First-principles data

At the r²SCAN level, Cr₃Rh₇(111) [No. 12] shows a work function of 4.22 eV. At the GGA-PBEsol level, Mo₃TaW(010) [No. 8] (slab thickness = 8.9 Å) shows a work function of 4.69 eV. According to r2SCAN+rVV10, NaS₃Sc₂(0001) [No. 164] has a work function of 1.84 eV. According to r²SCAN, B₂Nb₅Si(112) [No. 140] has a work function of 3.35 eV.